- monoclinic K<sub>4</sub>Pa<sub>3</sub>Si<sub>4</sub>O<sub>17</sub> in C2/m, monoclinic: r2SCAN unit cell volume 976.1 Å³, number of atoms in the cell 56
- monoclinic Sc<sub>9</sub>Ti<sub>13</sub>N<sub>26</sub> in C2/m, monoclinic: r2SCAN unit cell volume (96 atoms) 1046 Å³
- rhombohedral MgZn<sub>4</sub>Se<sub>5</sub> in R3m, rhombohedral: PBE conventional cell volume (hexagonal axes, 30 atoms) 743.9 Å³
- monoclinic Co<sub>2</sub>Pd<sub>5</sub>AuNi<sub>6</sub> in C2, monoclinic: EAM (force field) volume of the conventional unit cell 363.6 Å³, number of atoms in the cell 28
- orthorhombic CoNi in Pbcm, orthorhombic: r2SCAN unit cell volume 84.64 Å³, number of atoms in the cell 8
- w-BN in P6<sub>3</sub>mc, hexagonal: MACE-MPA-0 (machine-learned potential) volume of the unit cell 23.41 Å³, number of formula units Z 2
- V2Tl in I4/mmm: MACE-MPA-0 (machine-learned potential) unit cell volume (6 atoms) 97.87 Å³
- monoclinic CaMgSn in P2<sub>1</sub>/m, monoclinic: r2SCAN unit cell volume 484.4 Å³, number of atoms in the cell 18
- tetragonal Ca<sub>2</sub>PbSnF<sub>8</sub> in P4mm, tetragonal: optB88-vdW unit-cell volume 192.2 Å³, number of atoms in the cell 12
- hexagonal BaPdO<sub>3</sub> in P6<sub>3</sub>mc, hexagonal: PBEsol unit-cell volume (10 atoms) 148.1 Å³, volume per atom 14.81 Å³
- tetragonal K<sub>2</sub>CdF<sub>4</sub> in I4/mmm, tetragonal: vdW-DF3-opt2 cell volume V (14 atoms) 254.9 Å³, volume per atom 18.21 Å³
- Cs2Cu2PuO6 in R-3m: r2SCAN conventional cell volume (hexagonal axes) 588.7 Å³, number of atoms in the cell 33, volume per atom 17.84 Å³